CrAg3Br2Cl6 (C2/m); HSE; computed electronic band gap: 0.5 eV
γ′-PdFe3N; r²SCAN; total magnetic moment per atom: 1.8 μB/atom
copper oxysulfate (Pnnm); r²SCAN; ΔE to next VB (same spin): 0.00 eV
C10H14O4Pd (P2_1/c); r²SCAN+rVV10; distance to the convex hull: 179 meV atom⁻¹; cohesion energy: 4.66 eV/atom; ρ: 1.99 g/cm^3
1T-Gd2CCl2; HSE06+D3(BJ); total magnetic moment per atom: 2.8 μB/atom
VIr (P21/m); SOGGA11; DOS near EF (about ±0.2 eV): 1.132 states/eV per atom; average Fermi velocity: 2.877 10⁵ m/s
Sc-Mg-Rh-Cu compound ScMgRhCu (F-43m); r²SCAN; minimum magnesium–rhodium bond distance d_min: 2.74 Å; minimum scandium–copper bond distance d_min: 2.74 Å; minimum scandium–rhodium bond distance d_min: 2.74 Å
Y-Ni-Zn compound Y3Ni7Zn2 (R-3m); r²SCAN; enthalpy of formation: -0.4 eV/atom
Ba-Au-Al compound Ba12Au6Al (Im-3); r²SCAN; Ba-site Vzz: -5.55 ×10²¹ V/m²; EFG asymmetry parameter η at the Ba site: 0.95; Ba quadrupolar coupling constant CQ (absolute value): 31.7 MHz; highest ν_NQR(Ba): 18.1 MHz; Al-site Vzz: 0.00 ×10²¹ V/m²
C12H8F3N3O (P-1); r²SCAN + spin-orbit coupling; VB spin splitting: 0.00 meV; coefficient α of the SOC-induced valence-band spin splitting: 0.00 eV Å; spin-orbit-induced spin splitting in the conduction band: 0.00 meV; SOC-induced spin-splitting parameter α (conduction band): 0.00 eV Å
Ta-Mo-Pt-Ni compound TaMoPtNi (Pmmm); GGA-PBEsol; enthalpy of formation: -0.3 eV/atom
MoPr2B2O9 (P-1), F replacing O, 2i site at (0.36, 0.06, 0.38), under the growth conditions most favorable for the defect; r²SCAN with HSE06 band edges (remark: further charges may be stable); formation energy E_f of the defect with charge +1 for a Fermi level at the top of the valence band: -1.83 eV; formation energy E_f of the defect with charge 0 for a Fermi level at the top of the valence band: 1.50 eV
RbLiHfS3 (rubidium lithium hafnium sulfide) (Cmcm), Al replacing Hf; r²SCAN with HSE06 band edges; photoluminescence linewidth at 300 K for recombination of a conduction-band electron with the defect in charge state 0: 0.61 eV
barium hexatitanate (P-1); the Bethe-Salpeter equation (on r²SCAN's bands); Bethe-Salpeter binding energy Eb of the first singlet exciton: 0.605 eV; splitting between the lowest singlet and the lowest bright exciton: 61 meV; energy of the first non-dark singlet exciton relative to the lowest singlet: 61 meV; total oscillator strength of the lowest bright exciton: 0.20 per nm³; first bright exciton's oscillator strength in its most strongly absorbed polarisation: 0.6 per nm³; singlet–triplet energy gap ΔEST: 74.4 meV
MnFe2Co3 (P4/mmm); HSE; lowest zone-centre optic mode frequency (negative when imaginary): 152.9 cm^-1
Ag2AlGaSe2Te2 (C2); HSE; lowest zone-centre optic mode frequency (negative when imaginary): 28.18 cm^-1
SrBi2O6 (strontium bismuth oxide) (P-31m); r²SCAN; pressure shift rate of the highest-frequency vibrational mode: 6.3 cm-1/GPa; −d ln ω_max/d ln V: 0.80; minimum Grüneisen coefficient of vibrational modes with wavenumbers of at least 50 cm-1: -0.9; B0: 73 GPa
low clinoenstatite magnesium metasilicate, Mg-on-Si antisite, site 4e, (x, y, z) = (0.05, 0.16, 0.82), μ limit with the lowest defect E_form; r²SCAN with HSE06 band edges; formation energy (EF = Eg/2): 2.04 eV
CI3F3Ge (C2/m); HSE06+BSE; binding energy Eb of the lowest-energy direct exciton: 1.321 eV
Pd5B2(100)/ZnO(11-20); r²SCAN+rVV10; minimum distance across the interface d_min: 2.14 Å; interfacial dipole energy: -0.467 eV
KIrS2 (potassium iridium sulfide) (P-3m1); HSE; mean atomic volume: 20 Å3/atom
AlInCu2Pt2Hf2 (P-4m2); r²SCAN; unscreened plasma frequency: 3.31 eV; r.m.s. Fermi speed: 4.35 ×10⁵ m/s; ρ·λ: 20.9 ×10⁻¹⁶ Ω m²; smallest intraband plasma frequency: 3.11 eV; Drude plasma energy (maximum over directions): 3.41 eV; ρλ along the most favorable axis: 20.1 ×10⁻¹⁶ Ω m²
amorphous In2O3–SnO2–Al2O3 (60.2 mol% In2O3, 30.5 mol% SnO2, 9.3 mol% Al2O3); r²SCAN+rVV10 (remark: a learned potential made the glass); mass density: 6.49 g/cm^3
Mg3Rh4Sb (magnesium rhodium antimonide) (R-3m), (0001) facet, terminated by Mg over Rh; r²SCAN; electron work function: 3.6 eV